Calculations on the (001) surface of Y$_{2}$O$_{4}$ (C2/m, No. 12) with the study of adsorption in HSE06+D4 (starting from r2SCAN's structures) yield an adsorption energy of F by HSE06+D4 of 1.46 eV.